Formula & Space group & Case & Theory & Remark & Result & observed \\
\hline
Ga$_{2}$Sr & P6/mmm & - & r2SCAN & - & mean Bader basin volume V$_{Bader}$ of Sr 20.9 Å^3; mean Bader basin volume V$_{Bader}$ of Ga 28.0 Å^3 & - \\
LiGa2Al4SnAs7 & R3m & temperature: 300 & Boltzmann equation in the hybrid HSE06 & - & direction-averaged lattice thermal conductivity κ$_{lat}$ at room temperature from the HSE06 phonon BTE 12.59 W m⁻¹ K⁻¹; phonon thermal conductivity κ$_{ph}$ at room temperature in the direction of poorest heat conduction, calculated with HSE06 2.45 W m⁻¹ K⁻¹; κ$_{lat}$ anisotropy (most conductive over least conductive direction) at room temperature in HSE06 7.2; mean phonon Γ/ω (HSE06, 300 K) 1.1 %; relative coherence contribution to the lattice thermal conductivity at room temperature (BTE, HSE06) 0.95 % & - \\
Mg$_{4}$PtRhSn$_{2}$ & P$\bar{6}$m2 & - & r2SCAN & - & optical absorption per unit volume of a small spherical particle in water between 400 and 700 nm 16 μm²/μm³; optical absorption per unit volume of a small spherical particle in water between 700 and 1350 nm 5.8 μm²/μm³ & - \\
hexagonal O$_{3}$TiZn & - & - & r2SCAN & without LO-TO splitting & top zone-centre optical mode 705 cm⁻¹ & - \\
Fe$_{6}$IrNi & Cmmm & - & r2SCAN & - & width of the energy range where the principal components of Re ε differ in sign 0.00 eV; ⟨ε$_{2}$^inter⟩ (800–2500 nm) 46 & - \\
AsO$_{6}$PSc$_{2}$ & R3m & - & r2SCAN+D3(BJ) & - & lowest optical phonon frequency at Γ (imaginary shown as negative) 99.46 cm⁻¹; mean clamped-ion dielectric constant 3.663; n$_{∞}$ (orientational average) 1.914; linear birefringence (e-ray index minus o-ray index) -0.127 & - \\
Ga$_{2}$Ge$_{2}$La & I4/mmm & - & r2SCAN & - & 5d orbital population per La atom (occupied states) 1.9; La 5d-band center vs. E$_{F}$ (occupied states) -3.23 eV; 4f orbital population per La atom (occupied states) 0.2; La 4f-band center vs. E$_{F}$ (occupied states) -1.53 eV; 4s orbital population per Ga atom (occupied states) 1.0; Ga 4s-band center vs. E$_{F}$ (occupied states) -7.12 eV & - \\
Ca(V$_{0.875}$Al$_{0.125}$)$_{2}$O$_{4}$ & P2$_{1}$/c & disordered solid solution & HSE06 & - & computed energy band gap 2.6 eV & - \\
CdTe(110) covered by NaF(100), lattice match 2 & - & - & r2SCAN+rVV10 with HSE06 band edges & - & VBO (NaF relative to CdTe) -4.25 eV; CBO (NaF relative to CdTe) 3.30 eV & - \\
LaP$_{2}$Pd$_{2}$ & P4/nmm & - & r2SCAN & - & spectral reflectance R(λ) at 450 nm 42 %; spectral reflectance R(λ) at 550 nm 43 %; spectral reflectance R(λ) at 633 nm 40 %; spectral reflectance R(λ) at 650 nm 40 % & - \\
Pt$_{2}$Sn$_{2}$Sr & C2/m & - & r2SCAN & - & real part of the dielectric function at 633 nm -5.1; imaginary part of the relative permittivity at 633 nm 16 & - \\
Fe$_{4}$Ni$_{3}$Pt$_{4}$ & Immm & - & r2SCAN & metallic, and in good metals electrons carry most of the heat & B/G ratio 2.78; longitudinal sound velocity v$_{L}$ 4.78 km s⁻¹; sound velocity v$_{T}$ (shear mode) 2.36 km s⁻¹; v$_{m}$ 2.65 km s⁻¹; θ$_{D}$ 335 K; minimum lattice thermal conductivity κ$_{min}$ 0.96 W m⁻¹ K⁻¹ & - \\
Rh$_{2}$YZn$_{2}$ & P4/mbm & - & r2SCAN & - & unscreened free-carrier plasma energy ħω_p 4.00 eV; lowest bare plasma energy over all polarisations 2.96 eV; first (lowest) plasmon energy 9.81 eV; solar absorptance at zero transmittance 45 %; VLT (10 nm film) 23 %; width of the energy range where the principal components of Re ε differ in sign 0.00 eV & - \\
Y2Sc2O & P4/mmm & at 2 GPa & rev-vdW-DF2 & - & computed energy band gap 0.0 eV & - \\
Ga$_{3}$Ir & P4$_{2}$/mnm & - & r2SCAN & - & V/N 18 Å³/atom & - \\
C$_{7}$V$_{8}$ & P4$_{3}$32 & temp. 600 K & r2SCAN & - & median mean free path of heat carriers 70 nm; median group velocity of heat-carrying phonons 5.2 km s⁻¹; median relaxation time τ of the heat carriers 12 ps & - \\
CoLa$_{2}$NiSn$_{4}$ & Amm2 & - & r2SCAN & - & electric field gradient (EFG) V$_{zz}$ at cobalt nuclei 0.91 ×10²¹ V/m²; η of the EFG at Co 0.73; magnitude of the Co quadrupole coupling constant 9.21 MHz; highest Co NQR frequency 1.86 MHz; electric field gradient (EFG) V$_{zz}$ at nickel nuclei -1.40 ×10²¹ V/m²; η of the EFG at Ni 0.10 & - \\
Fe$_{3}$Ga$_{3}$Rh$_{2}$ & R3m & - & r2SCAN & - & heat of formation -0.3 eV per atom & - \\
Y6SeS5 & C2/m & - & r2SCAN & - & modulus of elasticity in shear 46.2 GPa; Young's modulus 119 GPa; Poisson's ratio σ 0.29; ρ$_{calc}$ 4.95 g cm⁻³; B 93.7 GPa; elastic anisotropy index Aᵁ 2.5 & - \\
coloradoite (HgTe) & - & - & HSE06 & - & computed energy band gap 0.0 eV & band gap = 0.0 eV (300 K) \\
MnNbTa & Imma & - & PET-OMat-S (machine-learned potential) & - & bulk modulus 202 GPa & - \\
ordered MgSiAs$_{0.5}$P$_{1.5}$ & C2 & H$_{\mathrm{i}}$ & HSE06 & - & (1+/1−) level relative to the valence band maximum 1.45 eV; (1+/1−) level's depth below the conduction band minimum 0.48 eV & - \\
CuTa2Te4 & Pm & - & r2SCAN & - & V/N 25 Å³/atom & - \\
ordered Nb$_{2}$CSi$_{0.5}$Ge$_{0.5}$ & P$\bar{6}$m2 & - & PBEsol & - & bulk modulus 212 GPa & - \\
Cd$_{7}$CuGaMg$_{23}$O$_{32}$ & Cm & - & r2SCANh & - & heat of formation -2.4 eV per atom & - \\
Ni$_{4}$Si$_{2}$Zr$_{3}$ & P$\bar{6}$2m & - & r2SCAN & - & electric field gradient (EFG) V$_{zz}$ at zirconium nuclei -2.15 ×10²¹ V/m²; η of the EFG at Zr 0.38; magnitude of the Zr quadrupole coupling constant 9.17 MHz; highest Zr NQR frequency 2.68 MHz; electric field gradient (EFG) V$_{zz}$ at silicon nuclei -1.60 ×10²¹ V/m²; η of the EFG at Si 0.00 & - \\
NiRu3P4 & Pm & - & r2SCAN & - & heat of formation -0.6 eV per atom & - \\
Ag$_{6}$Au$_{2}$Pd & C2/m & - & r2SCAN & - & Fermi-level DOS including spin-orbit effects 0.27 per eV per atom & - \\
AgS2O7 & P-1 & - & HSE06 & - & ε$_{∞}$ 3.30; index of refraction 1.82; birefringence 0.494; normal-incidence reflectivity from ε$_{∞}$ 0.084; electronic polarizability α$_{e}$ 15.8 Å³ per formula unit & - \\
Cs2RbPa3S8 & P1 & - & HSE06 & - & computed energy band gap 0.8 eV & - \\
GeLaMg & P4/nmm & - & r2SCAN & - & ε$_{2}$ at 0.5 eV excluding the intraband (Drude) term 14; ε$_{2}$ at 0.75 eV excluding the intraband (Drude) term 13; ε$_{2}$ at 1 eV excluding the intraband (Drude) term 14; ε$_{2}$ at 1.25 eV excluding the intraband (Drude) term 14; ε$_{2}$ at 1.5 eV excluding the intraband (Drude) term 14; ε$_{2}$ at 2 eV excluding the intraband (Drude) term 24 & - \\
Sr6Ir(CN2)2N3 & P21212 & - & r2SCAN & - & computed energy band gap 1.1 eV & - \\